Simulation summary

formula, symmetry, method, conduction-band effective mass [m_e]
triclinic C3H4ON2S, P-1, r²SCAN+rVV10, 1.50